DFT results

1. triclinic K₂Cu₃Ge₅O₁₄ (space group P-1), substitutional Pb impurity at the Ge site (site 3 of 3), sublattice concentration 1/5: HSEsol (remark: doubtful) computed widest band gap in the vicinity of the Fermi level 2.423 eV
2. tetragonal CdSiSb₂ (space group I-42d), substitutional In impurity at the Cd site: r2SCAN+rVV10 with HSE06 band edges (+/0) donor level above the valence band 0.93 eV, donor ionization energy (+/0) 0.00 eV
3. orthorhombic Cu₄MgO₃ (space group Ima2): DFT (r2SCAN) volume 11.0 Å³ per atom
4. SmFe2Si2 (space group I4/mmm), (001) surface: DFT (r2SCAN) surface energy 1.90 J m⁻²